Calculated properties

1. triclinic FeWO3N (space group P-1, #2), double counting: following, bands: pbesol, kelvin: 600, wavelength: 633: PBEsol+DMFT at 600 K with no U on the anions paramagnetic band gap in the DMFT optical calculation 1.8 eV, R(633 nm) from DMFT 29 %, optical absorption coefficient α at λ = 633 nm (DMFT) 4.7 per μm, threshold energy hν for an absorption coefficient of 5 per μm (insulator, DMFT) 2.0 eV, share of incident solar energy absorbed by a 200 nm thin film in DMFT 39 %